DFT results

| crystal | space group | system | functional | result |
|---|---|---|---|---|
| Al2ZrO5 | Cmcm | +0.5% biaxial strain in the (001) plane | MACE-MPA-0 (machine-learned potential) | strain energy 0.496 meV atom⁻¹; mean in-plane normal stress in the tension-positive convention 1.367 GPa |
| Y3Pd4Sn4 | Immm | - | r²SCAN | closest Pd–Sn contact distance 2.63 Å; closest Y–Pd contact distance 3.14 Å |
| BaBiS2F | P4/nmm | (100)-oriented surface, 10.5 Å film | HISS+SOC | calculated band gap 0.2 eV |
| TeAsCl | P3m1 | - | r²SCAN+D3(BJ) | directional harmonic mean hole mass ⟨1/mh*⟩⁻¹ 0.853 m_0 |